DFT results

We ran r2SCAN on Mn2Ni5Sn [Pbam] and found that its distance to the convex hull is 42 meV atom⁻¹, its cohesive energy is 4.32 eV per atom, its N(E_F) is 0.37 per eV per atom, its γ_bare is 6.88 mJ/(mol K²), its density ρ is 8.69 g/cc and its heat of formation with spin-orbit effects included is -0.191 eV per atom.
When Ta2Ni5 [Ibam] is calculated with r2SCAN, the distance to the convex hull is 85 meV atom⁻¹, the cohesive energy is 5.85 eV per atom, the N(E_F) is 0.95 per eV per atom, the γ_bare is 15.61 mJ/(mol K²), the density ρ is 12.49 g/cc and the heat of formation with spin-orbit effects included is -0.254 eV per atom.
We ran r2SCAN on Ca2Zn7In [P-4m2] and found that its distance to the convex hull is 48 meV atom⁻¹, its cohesive energy is 1.96 eV per atom, its N(E_F) is 0.42 per eV per atom, its γ_bare is 9.8 mJ/(mol K²) and its density ρ is 5.56 g/cc.
We ran r2SCAN on the W-Cr-Pt compound WCrPt14 [P4/mmm, #123] and found that its distance to the convex hull is 18 meV atom⁻¹, its cohesive energy is 5.88 eV per atom, its N(E_F) is 0.95 per eV per atom, its γ_bare is 35.7 mJ/(mol K²), its density ρ is 20.31 g/cc and its heat of formation with spin-orbit effects included is -0.175 eV per atom.
When the Mn-Ir compound MnIr2 [Cm, #8] is calculated with r2SCAN, the distance to the convex hull is 46 meV atom⁻¹, the cohesive energy is 6.10 eV per atom, the N(E_F) is 0.64 per eV per atom, the γ_bare is 4.56 mJ/(mol K²), the density ρ is 17.36 g/cc and the heat of formation with spin-orbit effects included is -0.280 eV per atom.
When the yttrium hafnium arsenide Y2HfAs3 [I4/mmm, #139] is calculated with r2SCAN, the distance to the convex hull is 51 meV atom⁻¹, the cohesive energy is 5.41 eV per atom, the N(E_F) is 0.26 per eV per atom, the γ_bare is 3.60 mJ/(mol K²), the density ρ is 7.08 g/cc and the heat of formation with spin-orbit effects included is -1.543 eV per atom.
When the Sc-Pd-Ag compound Sc2Pd3Ag3 [P63/mmc, #194] is calculated with r2SCAN, the distance to the convex hull is 57 meV atom⁻¹, the cohesive energy is 4.15 eV per atom, the N(E_F) is 0.47 per eV per atom, the γ_bare is 8.88 mJ/(mol K²) and the density ρ is 9.10 g/cc.
We ran r2SCAN on the Ra-Tl compound RaTl3 [P63/mmc, #194] and found that its distance to the convex hull is 12 meV atom⁻¹, its cohesive energy is 2.26 eV per atom, its N(E_F) is 0.55 per eV per atom, its γ_bare is 5.16 mJ/(mol K²), its density ρ is 9.76 g/cc and its heat of formation with spin-orbit effects included is -0.374 eV per atom.